chromium silver selenide (CrAg3Se4) in P-43m | MACE-MPA-0 (machine-learned potential) | min. optical phonon freq. at Γ (imag. as negative): 26.72 cm-1
scandium indium aluminum nitride (ScIn3AlN5) in R3m, +2% uniaxial strain along [1-100] | HSE06 hybrid DFT | min. optical phonon freq. at Γ (imag. as negative): 56.87 cm-1
lithium lutetium yttrium selenide (Li2LuYSe4) in P2/m | r2SCAN meta-GGA | min. optical phonon freq. at Γ (imag. as negative): 65.03 cm-1 | mean clamped-ion dielectric constant: 6.049 | orientationally averaged refractive index in the long-wavelength limit: 2.459
SiBiSe3 in P-31m | PET-OMAD-S+D3(BJ) (machine-learned potential) | min. optical phonon freq. at Γ (imag. as negative): 21.87 cm-1
Sr5MgS6 in C2/m, +1.2% uniaxial strain along [010] | HSE06 hybrid DFT | min. optical phonon freq. at Γ (imag. as negative): 72.68 cm-1
zinc tantalum niobium nitride (Zn4TaNbN6) in C2 | PET-OMat-S (machine-learned potential) | min. optical phonon freq. at Γ (imag. as negative): 61.52 cm-1
CdZn4S3Te2 in R3m, -0.75% biaxial strain in the (11-20) plane | GGA-PBEsol | min. optical phonon freq. at Γ (imag. as negative): 26.55 cm-1
Ag-Al compound Ag3Al5 in Pmm2 | GGA-PBEsol | min. optical phonon freq. at Γ (imag. as negative): 69.58 cm-1 | electron-phonon coupling parameter: 0.389 | mean free path l_e of conduction electrons at 300 K: 12.87 nm
IrCd2 in Fm-3m | MACE-MPA-0 (machine-learned potential) | min. optical phonon freq. at Γ (imag. as negative): 119.6 cm-1
Ta-Fe-Au-Al compound TaFeAuAl in F-43m | r2SCAN meta-GGA (remark: not the ground state) | min. optical phonon freq. at Γ (imag. as negative): 130.5 cm-1
ScGe2InSe5 in P3m1, on the lattice of ScGe2BiSe5 | rVV10 | min. optical phonon freq. at Γ (imag. as negative): 15.34 cm-1
vanadium copper nitride (V3CuN) in Pm-3m | r2SCAN meta-GGA (remark: doubtful) | min. optical phonon freq. at Γ (imag. as negative): 181.2 cm-1
Ni2PtMn in P4/mmm | GGA-PBEsol | min. optical phonon freq. at Γ (imag. as negative): 161.9 cm-1
ScTlSSe in P-6m2 | GGA-PBEsol | min. optical phonon freq. at Γ (imag. as negative): 35.30 cm-1
CdZnSi2As4 in I-4 | r2SCAN meta-GGA | min. optical phonon freq. at Γ (imag. as negative): 63.44 cm-1
ordered Sc0.5Al0.5N in R-3m, at 4 GPa | GGA-PBEsol | min. optical phonon freq. at Γ (imag. as negative): 226.6 cm-1 | mean clamped-ion dielectric constant: 8.038 | orientationally averaged refractive index in the long-wavelength limit: 2.835 | optical anisotropy Δn (n_e − n_o): -0.025
Mg2Sn2Se3Te in Cm, -2% biaxial strain in the (100) plane | GGA-PBEsol | min. optical phonon freq. at Γ (imag. as negative): 66.09 cm-1
Mn-Au-Ga compound MnAu2Ga in Fm-3m, -1.2% uniaxial strain along [110] | GGA-PBEsol | min. optical phonon freq. at Γ (imag. as negative): 78.67 cm-1
silicon carbide in P3m1 | PET-OMAD-S (machine-learned potential) | min. optical phonon freq. at Γ (imag. as negative): 160.9 cm-1
strontium trisulfide in Aea2 | GGA-PBEsol | min. optical phonon freq. at Γ (imag. as negative): 37.66 cm-1
PbSn4S5 in R-3m | PET-OMat-S (machine-learned potential) | min. optical phonon freq. at Γ (imag. as negative): -38.25 cm-1
tantalum niobium ruthenium nitride (TaNbRuN3) in Amm2 | PET-OMAD-S (machine-learned potential) | min. optical phonon freq. at Γ (imag. as negative): -149.5 cm-1
Ta-Nb-Ru-Pt compound Ta2NbRu6Pt3 in C2/m, at 6 GPa | r2SCAN meta-GGA | min. optical phonon freq. at Γ (imag. as negative): 98.38 cm-1
magnesium zinc telluride (MgZn2Te3) in P31m | GGA-PBEsol | min. optical phonon freq. at Γ (imag. as negative): 37.70 cm-1 | mean κ_lat (T = 300 K): 7.802 W m⁻¹ K⁻¹ | lattice thermal conductivity κ_⊥ (normal to c) at 300 K: 7.539 W m⁻¹ K⁻¹ | c-axis phonon thermal conductivity κ_ph at T = 300 K: 8.330 W m⁻¹ K⁻¹ | κ_l,avg (300 K, no isotope scattering): 7.995 W m⁻¹ K⁻¹